DFT results

Compound & Symmetry & Functional & Result \\
\hline
Tb6Ni2Sn & Immm, No. 71 & r²SCAN & interband part of Im ε(ω) at a photon energy of 0.5 eV 72; interband part of Im ε(ω) at a photon energy of 0.75 eV 51; interband part of Im ε(ω) at a photon energy of 1 eV 35; interband part of Im ε(ω) at a photon energy of 1.25 eV 26; interband part of Im ε(ω) at a photon energy of 1.5 eV 24; interband part of Im ε(ω) at a photon energy of 2 eV 17 \\
Ti3Rh2Si3 & Cmcm & r²SCAN & interband part of Im ε(ω) at a photon energy of 0.5 eV 51; interband part of Im ε(ω) at a photon energy of 0.75 eV 31; interband part of Im ε(ω) at a photon energy of 1 eV 26; interband part of Im ε(ω) at a photon energy of 1.25 eV 28; interband part of Im ε(ω) at a photon energy of 1.5 eV 27; interband part of Im ε(ω) at a photon energy of 2 eV 23 \\
TbGa3 & Pm-3m, No. 221 & r²SCAN & interband part of Im ε(ω) at a photon energy of 0.5 eV 55; interband part of Im ε(ω) at a photon energy of 0.75 eV 22; interband part of Im ε(ω) at a photon energy of 1 eV 16; interband part of Im ε(ω) at a photon energy of 1.25 eV 28; interband part of Im ε(ω) at a photon energy of 1.5 eV 43; interband part of Im ε(ω) at a photon energy of 2 eV 34 \\
La2Ag6Al3 & P-62m, No. 189 & r²SCAN & interband part of Im ε(ω) at a photon energy of 0.5 eV 72; interband part of Im ε(ω) at a photon energy of 0.75 eV 56; interband part of Im ε(ω) at a photon energy of 1 eV 50; interband part of Im ε(ω) at a photon energy of 1.25 eV 40; interband part of Im ε(ω) at a photon energy of 1.5 eV 26; interband part of Im ε(ω) at a photon energy of 2 eV 13 \\
SmNi4Si & Cmmm, No. 65 & r²SCAN & interband part of Im ε(ω) at a photon energy of 0.5 eV 93; interband part of Im ε(ω) at a photon energy of 0.75 eV 63; interband part of Im ε(ω) at a photon energy of 1 eV 44; interband part of Im ε(ω) at a photon energy of 1.25 eV 36; interband part of Im ε(ω) at a photon energy of 1.5 eV 26; interband part of Im ε(ω) at a photon energy of 2 eV 17 \\
Ta3C2As & P63/mmc, No. 194 & r²SCAN & interband part of Im ε(ω) at a photon energy of 3 eV 13; interband part of Im ε(ω) at a photon energy of 5 eV 8.6 \\
YFe2C2 & Fddd & r²SCAN & interband part of Im ε(ω) at a photon energy of 0.5 eV 38; interband part of Im ε(ω) at a photon energy of 0.75 eV 19; interband part of Im ε(ω) at a photon energy of 1 eV 20; interband part of Im ε(ω) at a photon energy of 1.25 eV 27; interband part of Im ε(ω) at a photon energy of 1.5 eV 28; interband part of Im ε(ω) at a photon energy of 2 eV 21 \\
Ti2Rh3Al & P-3m1 & r²SCAN & interband part of Im ε(ω) at a photon energy of 3 eV 18; interband part of Im ε(ω) at a photon energy of 5 eV 11 \\
VNi6Ga & P4/mmm, No. 123 & r²SCAN & interband part of Im ε(ω) at a photon energy of 3 eV 15; interband part of Im ε(ω) at a photon energy of 5 eV 6.0 \\
AgSe2 & Pa-3, No. 205 & r²SCAN & interband part of Im ε(ω) at a photon energy of 0.5 eV 20; interband part of Im ε(ω) at a photon energy of 0.75 eV 12; interband part of Im ε(ω) at a photon energy of 1 eV 7.8; interband part of Im ε(ω) at a photon energy of 1.25 eV 3.9; interband part of Im ε(ω) at a photon energy of 1.5 eV 2.4; interband part of Im ε(ω) at a photon energy of 2 eV 2.1 \\
CaPt2Al3 & C2/m, No. 12 & r²SCAN & interband part of Im ε(ω) at a photon energy of 3 eV 5.6; interband part of Im ε(ω) at a photon energy of 5 eV 5.7 \\
CaGaSb & Cmcm & r2SCAN+rVV10 & interband part of Im ε(ω) at a photon energy of 3 eV 19; interband part of Im ε(ω) at a photon energy of 5 eV 8.2 \\
Mo3Al8 & C2/m, No. 12 & r²SCAN & interband part of Im ε(ω) at a photon energy of 3 eV 20; interband part of Im ε(ω) at a photon energy of 5 eV 18 \\
PuAlSiH & P-6m2 & r²SCAN & interband part of Im ε(ω) at a photon energy of 0.5 eV 29; interband part of Im ε(ω) at a photon energy of 0.75 eV 24; interband part of Im ε(ω) at a photon energy of 1 eV 27; interband part of Im ε(ω) at a photon energy of 1.25 eV 23; interband part of Im ε(ω) at a photon energy of 1.5 eV 19; interband part of Im ε(ω) at a photon energy of 2 eV 15 \\
VMnCoIr & Pmmm, No. 47 & r²SCAN & interband part of Im ε(ω) at a photon energy of 3 eV 24; interband part of Im ε(ω) at a photon energy of 5 eV 9.7 \\
LaYZnAl & F-43m, No. 216 & r²SCAN & interband part of Im ε(ω) at a photon energy of 0.5 eV 41; interband part of Im ε(ω) at a photon energy of 0.75 eV 26; interband part of Im ε(ω) at a photon energy of 1 eV 24; interband part of Im ε(ω) at a photon energy of 1.25 eV 23; interband part of Im ε(ω) at a photon energy of 1.5 eV 33; interband part of Im ε(ω) at a photon energy of 2 eV 23 \\
Y2NiPd & P21/m & r²SCAN & interband part of Im ε(ω) at a photon energy of 0.5 eV 48; interband part of Im ε(ω) at a photon energy of 0.75 eV 44; interband part of Im ε(ω) at a photon energy of 1 eV 31; interband part of Im ε(ω) at a photon energy of 1.25 eV 28; interband part of Im ε(ω) at a photon energy of 1.5 eV 23; interband part of Im ε(ω) at a photon energy of 2 eV 17 \\
Sr2MgZn2 & P4/mbm, No. 127 & r²SCAN & interband part of Im ε(ω) at a photon energy of 0.5 eV 62; interband part of Im ε(ω) at a photon energy of 0.75 eV 42; interband part of Im ε(ω) at a photon energy of 1 eV 30; interband part of Im ε(ω) at a photon energy of 1.25 eV 19; interband part of Im ε(ω) at a photon energy of 1.5 eV 10; interband part of Im ε(ω) at a photon energy of 2 eV 5.6 \\
Pd15AuSn4 & P4/mmm, No. 123 & r²SCAN & interband part of Im ε(ω) at a photon energy of 3 eV 12; interband part of Im ε(ω) at a photon energy of 5 eV 5.6 \\
Hf3RhIrCuAl3 & P-6 & r²SCAN & interband part of Im ε(ω) at a photon energy of 3 eV 16; interband part of Im ε(ω) at a photon energy of 5 eV 11 \\
La2Pd2In & P4/mbm & r²SCAN & interband part of Im ε(ω) at a photon energy of 0.5 eV 71; interband part of Im ε(ω) at a photon energy of 0.75 eV 55; interband part of Im ε(ω) at a photon energy of 1 eV 29; interband part of Im ε(ω) at a photon energy of 1.25 eV 21; interband part of Im ε(ω) at a photon energy of 1.5 eV 19; interband part of Im ε(ω) at a photon energy of 2 eV 13 \\
YbPtGe2 & Immm, No. 71 & r²SCAN & interband part of Im ε(ω) at a photon energy of 3 eV 11; interband part of Im ε(ω) at a photon energy of 5 eV 9.9 \\
TiNb4B6 & Cmmm, No. 65 & r²SCAN & interband part of Im ε(ω) at a photon energy of 3 eV 16; interband part of Im ε(ω) at a photon energy of 5 eV 14 \\
Y4Cu3O4S4 & I-42m, No. 121 & r²SCAN & interband part of Im ε(ω) at a photon energy of 3 eV 0.24; interband part of Im ε(ω) at a photon energy of 5 eV 5.2 \\